Calculated properties

Within r²SCAN, K2AuBi (Cmcm) is found to have a mean atomic volume of 35.6 Å^3/atom.
Within at 0 K, r2SCAN+rVV10, Mg3MoN4 (Pmn21) is found to have a maximum clamped Pockels coefficient r^S of 1.05 pm/V, a maximum clamped electro-optic figure of merit n³r of 11.7 pm/V and a clamped (n³r/ε)_max with ε along the field of 1.18 pm/V.
MgCdSeTe (Cc) was studied in r2SCAN+D4, where its total (electronic + ionic) dielectric constant equals 8.5.
MgRhSi (P-62m) was studied in PET-MAD-S 1.6 (machine-learned potential), where its stiffness matrix element C11 equals 123.5 GPa, its stiffness matrix element C12 equals 152.6 GPa, its stiffness matrix element C13 equals 92.74 GPa, its stiffness matrix element C33 equals 195.4 GPa and its stiffness matrix element C44 equals 51.45 GPa.
C9H11Cl3N2O3 (P-1) was studied in r2SCAN+rVV10, where its energy above the hull (EAH) equals 299 meV/atom, its cohesive energy equals 4.51 eV/atom and its crystal density equals 1.65 g/cm³.
PtTi2S3Se3 (P3m1) was studied in LDA, where its mean atomic volume equals 19.1 Å^3/atom.
CsMoF6 (Immm) was studied in HSE06, where its calculated smallest valence-to-conduction band separation at the same k-point equals 2.25 eV.
Hf2TiN2 (C2/m) was studied in r2SCAN+DMFT at 600 K, where its DMFT magnetic-ion character of the band-edge states (lesser of the two edge values, 0 if there is no gap or a broad band defines it) equals 0.00 %.
CaIr(BO3)2 (R-3) was studied in r²SCAN, where its phonon free energy Fph(50 K) equals 98 meV/atom, its phonon free energy Fph(100 K) equals 97 meV/atom, its phonon free energy Fph(200 K) equals 90 meV/atom, its phonon free energy Fph(298 K) equals 78 meV/atom, its phonon free energy Fph(600 K) equals 10 meV/atom and its phonon free energy Fph(1000 K) equals -131 meV/atom.
Nd2Te5 (Cmcm) was studied in r2SCAN+rVV10, where its Bader partial charge averaged over Nd sites equals 1.71 e and its Bader partial charge averaged over Te sites equals -0.68 e.
Within r²SCAN, the cubic SrRuO3 (221) surface (Pm-3m) (a half layer of RuO2 termination above SrO) is found to have a WF of 4.18 eV. Experimentally, SrRuO3 (perovskite, Pnma) has a work function of 5.2 eV.
Within r2SCAN+rVV10, Y2N (R-3m) is found to have an abs. cross section per particle volume (small sphere in water, 400–700 nm) of 26 μm²/μm³ and an abs. cross section per particle volume (small sphere in water, 700–1350 nm) of 8.6 μm²/μm³.